First-principles data

Crystal	Space group	System	Theory	Remark	Result
NaLuO2	No. 194	-	PET-OMAD-S (machine-learned potential)	without LO-TO splitting	top optical phonon 488 cm⁻¹
As2Se2S	No. 160	-	r2SCAN+SOC	The undoped crystal's own electrons and holes change the coefficient by 10 μV/K or more up to 10¹⁸ per cm³ at 600 K and up to 10¹⁹ at 900 K, and the second set's often at heavier doping and lower temperature too. Those values hang on the gap, and on giving electrons and holes the same relaxation time. r2SCAN usually makes a gap too narrow. HSE06 gives these bands a gap of 0.97 eV	undoped conductivity over relaxation time (600 K) 0.012 ×10¹⁸ per Ω m s; undoped conductivity over relaxation time (900 K) 0.23 ×10¹⁸ per Ω m s
ordered Sc0.25Al0.75N	No. 38	-0.8% uniaxial strain along [010]	PBEsol	-	energy relative to the unstrained cell 0.504 meV/atom; uniaxial stress, positive in tension -1.712 GPa
TiSe	P63/mmc	-	PBEsol	-	density 6.39 g/cm³; energy above competing phases 51 meV/atom; states at Fermi level 0.63 per eV per atom
Ba2LaFe2O7	No. 139	-	r2SCAN+U	-	wavelength (dip in reflectance) 670 nm; reflectance (dip in reflectance) 11 %
CaGaAlSe4	No. 125	-	HSE06	-	computed least direct gap 3.44 eV; computed band gap with spin-orbit coupling 3.26 eV
KAuH3	No. 139	-	DD-r2SCANH	-	computed band gap 3.4 eV
Cs3AmO2Cl4	No. 15	-	r2SCAN+rVV10	-	mean Bader basin volume (Cs) 37.5 Å³; mean Bader basin volume (Am) 16.7 Å³; mean Bader basin volume (O) 17.2 Å³; mean Bader basin volume (Cl) 35.2 Å³
Na3BP2	No. 14	H_i	DD-RSH-CAM	-	transition level above valence band (+1/-1) 1.42 eV; transition level below conduction band (+1/-1) 1.85 eV
NbGaF6(001) surface	No. 225	9.0 Å film	PBEsol	-	surface energy 0.0 J/m²
EuMnO3	Pnma	-	HSEsol	-	energy of formation -2.6 eV per atom
Er3BeCrS7	No. 173	-	r2SCAN	4f levels left out	energy above hull 55 meV/atom; density 5.59 g/cm³; net moment without 4f moments 0.00 μB per formula unit